Calculated properties

Calculations on LaB$_2$C$_2$ [P4/mbm, tetragonal] (spin-orbit: if heavy) with r²SCAN with the coupling to phonons yield a Sommerfeld coefficient γ in r2SCAN, with any correction for spin-orbit coupling of 2.81 mJ/(mol K²).
Calculations on In$_3$Te$_2$S$_2$ [C2/m, monoclinic] with Eliashberg theory (on r²SCAN's linear response, with PBEsol's spin-orbit correction) yield a Sommerfeld coefficient γ in r2SCAN, with any correction for spin-orbit coupling of 8.79 mJ/(mol K²), a superconducting temperature by anisotropic Eliashberg theory in r2SCAN, with any correction for spin-orbit coupling of 6.4 K, an electron-phonon coupling λ of 1.05, a superconducting temperature by isotropic Eliashberg theory of 6.0 K, a spread of the superconducting gap over the Fermi surface in r2SCAN, with any correction for spin-orbit coupling of 56 % and a London penetration depth without defects in r2SCAN, with any correction for spin-orbit coupling of 88 nm.
With r²SCAN with the coupling to phonons, we obtain for Sc$_3$Zr$_4$Tc$_{16}$Zn [P3m1, trigonal] a Sommerfeld coefficient γ in r2SCAN, with any correction for spin-orbit coupling of 97.98 mJ/(mol K²).
Calculations on LaPdSi$_2$ [Cmcm, orthorhombic] with r²SCAN with the coupling to phonons yield a Sommerfeld coefficient γ in r2SCAN, with any correction for spin-orbit coupling of 4.81 mJ/(mol K²).
Calculations on Zr$_6$CuPb$_2$ [P$\bar{6}$2m, hexagonal] with Eliashberg theory (on r²SCAN's linear response, with PBEsol's spin-orbit correction) yield a Sommerfeld coefficient γ in r2SCAN, with any correction for spin-orbit coupling of 26.21 mJ/(mol K²), a superconducting temperature by anisotropic Eliashberg theory in r2SCAN, with any correction for spin-orbit coupling of 1.0 K, an electron-phonon coupling λ of 0.50, a superconducting temperature by isotropic Eliashberg theory of 0.9 K, a London penetration depth without defects in r2SCAN, with any correction for spin-orbit coupling of 82 nm and a coherence length without defects of 310.2 nm.
Calculations on SrNi$_3$Ga$_2$ [Cmmm, orthorhombic] (spin-orbit: if heavy) with r²SCAN with the coupling to phonons yield a Sommerfeld coefficient γ in r2SCAN, with any correction for spin-orbit coupling of 13.52 mJ/(mol K²).
With Eliashberg theory (on r²SCAN's linear response, with PBEsol's spin-orbit correction), we obtain for TaPd [P4/nmm, tetragonal] a Sommerfeld coefficient γ in r2SCAN, with any correction for spin-orbit coupling of 2.98 mJ/(mol K²), a superconducting temperature by anisotropic Eliashberg theory in r2SCAN, with any correction for spin-orbit coupling of 0.0 K, an electron-phonon coupling λ of 0.31, a superconducting temperature by isotropic Eliashberg theory in r2SCAN, with any correction for spin-orbit coupling of 0.0 K, a product of λ and the phonons' mean square energy in r2SCAN, with any correction for spin-orbit coupling of 75 meV² and a logarithmic mean energy of the phonons that couple of 14.0 meV.
With r²SCAN with the coupling to phonons, we obtain for RbRhP [P4/nmm] a Sommerfeld coefficient γ in r2SCAN, with any correction for spin-orbit coupling of 4.31 mJ/(mol K²).
With r²SCAN with the coupling to phonons, we obtain for Ti$_6$C$_2$N [P4$_2$/mnm, tetragonal] a Sommerfeld coefficient γ in r2SCAN, with any correction for spin-orbit coupling of 16.24 mJ/(mol K²).
Calculations on Ti5O9 [C2/m] (spin-orbit: if heavy) with r²SCAN with the coupling to phonons yield a Sommerfeld coefficient γ in r2SCAN, with any correction for spin-orbit coupling of 15.08 mJ/(mol K²).
Calculations on BaNi2P2 [I4/mmm] (spin-orbit: if heavy) with r²SCAN with the coupling to phonons yield a Sommerfeld coefficient γ in r2SCAN, with any correction for spin-orbit coupling of 12.74 mJ/(mol K²).
Calculations on Ti$_2$CuSi$_2$ [C2/m, monoclinic] with r²SCAN with the coupling to phonons yield a Sommerfeld coefficient γ in r2SCAN, with any correction for spin-orbit coupling of 7.40 mJ/(mol K²).
With Eliashberg theory (on r²SCAN's linear response, with PBEsol's spin-orbit correction), we obtain for Na$_2$Sn [Cmcm, orthorhombic] a Sommerfeld coefficient γ in r2SCAN, with any correction for spin-orbit coupling of 3.22 mJ/(mol K²), a superconducting temperature by anisotropic Eliashberg theory in r2SCAN, with any correction for spin-orbit coupling of 0.5 K, an electron-phonon coupling λ in r2SCAN, with any correction for spin-orbit coupling of 0.45, a superconducting temperature by isotropic Eliashberg theory in r2SCAN, with any correction for spin-orbit coupling of 0.4 K, a London penetration depth without defects in r2SCAN, with any correction for spin-orbit coupling of 107 nm and a coherence length without defects in r2SCAN, with any correction for spin-orbit coupling of 1064 nm.
With Eliashberg theory (on r²SCAN's linear response, with PBEsol's spin-orbit correction), we obtain for Zr$_5$Sn$_3$N [P6$_3$/mcm, hexagonal] a Sommerfeld coefficient γ in r2SCAN, with any correction for spin-orbit coupling of 15.48 mJ/(mol K²), a superconducting temperature by anisotropic Eliashberg theory in r2SCAN, with any correction for spin-orbit coupling of 0.5 K, an electron-phonon coupling λ of 0.43, a superconducting temperature by isotropic Eliashberg theory in r2SCAN, with any correction for spin-orbit coupling of 0.5 K, a London penetration depth without defects in r2SCAN, with any correction for spin-orbit coupling of 97 nm and a coherence length without defects in r2SCAN, with any correction for spin-orbit coupling of 566 nm.
Calculations on Nb$_3$VB$_8$ [P6/mmm, hexagonal] (spin-orbit: if heavy) with r²SCAN with the coupling to phonons yield a Sommerfeld coefficient γ in r2SCAN, with any correction for spin-orbit coupling of 17.75 mJ/(mol K²).
With r²SCAN with the coupling to phonons, we obtain for Sc$_3$ZrON$_3$ [Pm$\bar{3}$m, cubic] (spin-orbit: if heavy) a Sommerfeld coefficient γ in r2SCAN, with any correction for spin-orbit coupling of 6.22 mJ/(mol K²).
Calculations on MgIr$_2$ [P6$_3$/mmc, hexagonal] with Eliashberg theory (on r²SCAN's linear response, with PBEsol's spin-orbit correction) yield a Sommerfeld coefficient γ in r2SCAN, with any correction for spin-orbit coupling of 8.11 mJ/(mol K²), a superconducting temperature by anisotropic Eliashberg theory in r2SCAN, with any correction for spin-orbit coupling of 2.8 K, an electron-phonon coupling λ of 0.61, a superconducting temperature by isotropic Eliashberg theory of 2.2 K, a spread of the superconducting gap over the Fermi surface in r2SCAN, with any correction for spin-orbit coupling of 36 % and a London penetration depth without defects in r2SCAN, with any correction for spin-orbit coupling of 68 nm.
Calculations on Y$_2$Tc$_3$Rh [P6$_3$/mmc, hexagonal] (spin-orbit: if heavy) with r²SCAN with the coupling to phonons yield a Sommerfeld coefficient γ in r2SCAN, with any correction for spin-orbit coupling of 11.84 mJ/(mol K²).
Calculations on ZrPd2Cu [I4/mmm] with r²SCAN with the coupling to phonons yield a Sommerfeld coefficient γ in r2SCAN, with any correction for spin-orbit coupling of 4.38 mJ/(mol K²).
With r²SCAN with the coupling to phonons, we obtain for Zr$_3$GaO [Cmcm, orthorhombic] a Sommerfeld coefficient γ in r2SCAN, with any correction for spin-orbit coupling of 8.61 mJ/(mol K²).
Calculations on Sc4Sb3Te [Cmmm] with Eliashberg theory (on r²SCAN's linear response, with PBEsol's spin-orbit correction) yield a Sommerfeld coefficient γ in r2SCAN, with any correction for spin-orbit coupling of 6.58 mJ/(mol K²), a superconducting temperature by anisotropic Eliashberg theory in r2SCAN, with any correction for spin-orbit coupling of 0.0 K, an electron-phonon coupling λ in r2SCAN, with any correction for spin-orbit coupling of 0.17, a superconducting temperature by isotropic Eliashberg theory in r2SCAN, with any correction for spin-orbit coupling of 0.0 K, a product of λ and the phonons' mean square energy of 72.5 meV² and a logarithmic mean energy of the phonons that couple in r2SCAN, with any correction for spin-orbit coupling of 18.4 meV.
With r²SCAN with the coupling to phonons, we obtain for Ti2NbC3 [P-3m1] (spin-orbit: if heavy) a Sommerfeld coefficient γ in r2SCAN, with any correction for spin-orbit coupling of 5.63 mJ/(mol K²).
With r²SCAN with the coupling to phonons, we obtain for Sc$_4$O$_3$ [Cmmm, orthorhombic] (spin-orbit: if heavy) a Sommerfeld coefficient γ in r2SCAN, with any correction for spin-orbit coupling of 14.92 mJ/(mol K²).